DFT results

DFT-r2SCAN run on Sc3Ru2Ga in No. 123 finished: volume of the conventional unit cell = 103.3 Å³, number of formula units Z = 1
PET-OMat-S (machine-learned potential) run on ordered Hg0.5Cd0.5Se0.25Te0.75 in No. 38 finished: volume of the conventional unit cell = 561.2 Å³, number of atoms in the cell = 16, volume per atom = 35.07 Å³
DFT-r2SCAN run on HfV2O7 in No. 5 finished: volume of the conventional unit cell = 295.2 Å³, number of formula units Z = 2, volume per atom = 14.76 Å³
DFT-r2SCAN run on W2Os5SiB2 in No. 127 finished: volume of the conventional unit cell (20 atoms) = 248.4 Å³